With r²SCAN, we obtain for orthorhombic Al$_{2}$EuS$_{4}$ (Cccm, no. 66) (T/K = 600) a lattice thermal conductivity within one 100 nm grain (a) of 3.4 W/(m K), a lattice thermal conductivity within one 100 nm grain (b) of 0.86 W/(m K) and a lattice thermal conductivity within one 100 nm grain (c) of 0.83 W/(m K).